Calculated properties

r²SCAN gives Ga2In3Sr3 (Cmcm, no. 63) a cell volume (Z = 4) of 923.2 Å³.

r²SCAN predicts that Ta3Mn (Immm) has a cell volume (Z = 2) of 129.1 Å³.

r2SCAN+rVV10 predicts that AgHfMg4 (P4/mmm, no. 123) (remark: doubtful: it relaxed to a cell whose proportions differ from the given one's by over 8%) has a cell volume of 121.3 Å³ and a number of atoms in the cell of 6.

r²SCAN predicts that Cu2YCaSi2 (P-3m1, no. 164) has a cell volume of 116.3 Å³, a number of atoms in the cell of 6 and a volume per atom of 19.38 Å³.